Computed values

GGA-PBEsol run on NbS (niobium monosulfide) (P-6m2) finished: volume of the unit cell (Z = 1) = 30.29 Å³